Simulation summary

formula, symmetry, case, theory, result
IrCuAl2, P-6m2, -, DFT-PBEsol, softest optical mode frequency at q = 0 (negative if unstable) 83.72 cm-1; phonon-induced electrical resistivity parallel to the basal plane at 300 K 23.45 μΩ-cm; phonon contribution to the c-axis resistivity at 300 K 11.48 μΩ-cm; e-ph coupling constant 0.644; electron mean free path λ (300 K) 5.415 nm
InAl4P5, I-4m2, -, DFT-HSE06, softest optical mode frequency at q = 0 (negative if unstable) 74.61 cm-1
Pb6S3SeTe2, C2/m, +5.4% shear strain between [010] and [100], DFT-r2SCAN, softest optical mode frequency at q = 0 (negative if unstable) -52.05 cm-1
CdZnSi2As4, "I-4, #82", ε_biax = -1% in the (100) plane, PET-MAD-S 1.6 (machine-learned potential), softest optical mode frequency at q = 0 (negative if unstable) 63.94 cm-1
In2Al3P4Sb, "R3m, #160", ε_biax = +2% in the (11-20) plane, PET-OMat-S (machine-learned potential), softest optical mode frequency at q = 0 (negative if unstable) 41.06 cm-1
NiPdZn2As2, "P-4m2, #115", "+1.5% [100] uniaxial strain, lateral dimensions fixed", PET-OMat-S (machine-learned potential), softest optical mode frequency at q = 0 (negative if unstable) 58.50 cm-1
Al2Se2S, Cm, -, HSE06+D3(BJ), softest optical mode frequency at q = 0 (negative if unstable) 57.67 cm-1
4H hexagonal silver, -, ε_biax = -1% in the (0001) plane, EAM (force field), softest optical mode frequency at q = 0 (negative if unstable) 53.61 cm-1
MoCuAl2, P4/mmm, -, DFT-PBEsol, softest optical mode frequency at q = 0 (negative if unstable) 166.3 cm-1
In2SnTeO8, "Cmmm, #65", P = 4 GPa, DFT-HSE06, softest optical mode frequency at q = 0 (negative if unstable) 92.08 cm-1
Sr2HfSe4, I4/mmm, on the lattice of Ba2HfSe4, MACE-MPA-0 (machine-learned potential), softest optical mode frequency at q = 0 (negative if unstable) -41.29 cm-1
YMn2Ga4, "I4/mmm, #139", -, DFT-PBEsol, softest optical mode frequency at q = 0 (negative if unstable) 98.39 cm-1
Ba2P, "I41/amd, #141", -, GAM, softest optical mode frequency at q = 0 (negative if unstable) 41.26 cm-1
ZrRuFePb, "F-43m, #216", -, DFT-HSE06, softest optical mode frequency at q = 0 (negative if unstable) 166.0 cm-1
AgNCO, "P21/m, #11", "-4.5% [100] uniaxial strain, lateral dimensions fixed", r2SCAN+D3(BJ), softest optical mode frequency at q = 0 (negative if unstable) 27.95 cm-1
ordered PtIn0.5Ga0.5, "P4/mmm, #123", -, DFT-PBEsol, softest optical mode frequency at q = 0 (negative if unstable) 46.59 cm-1